Simulation summary

| Crystal | Symmetry | Functional | Result |
|---|---|---|---|
| double perovskite lanthanum zinc titanate | - | r2SCAN + SOC | spin-orbit-induced spin splitting in the valence band 0.00 meV; valence-band linear Rashba/Dresselhaus spin-splitting coefficient 0.00 eV Å; SOC-induced conduction-band spin splitting 0.00 meV; SOC-induced spin-splitting parameter α (conduction band) 0.00 eV Å |
| Ti3ZnAl2 | Cmmm | r2SCAN | magnetic transition temperature from mean-field theory (MFT) 372 K |